DFT results

KLiSeO3 (space group Cc) | LDA | density: 3.03 g/cm³
tetragonal ZnSrO2 (space group I-42d) | r²SCAN | density: 5.40 g/cm³ | energy above competing phases: 97 meV/atom | cohesive energy: 4.46 eV/atom
orthorhombic Co2Th3Ge7 (space group Cmmm) | r²SCAN | formation energy: -0.60 eV per atom
TaMo2 (space group I4/mmm) | GGA-PBEsol | lowest optical phonon at the zone centre (negative if imaginary): 167.9 cm⁻¹ | resistivity from phonons at 300 K (in the basal plane): 3.687 μΩ cm | resistivity from phonons at 300 K (along c): 4.369 μΩ cm | electron-phonon coupling constant λ: 0.192 | electrons' mean free path at 300 K: 23.75 nm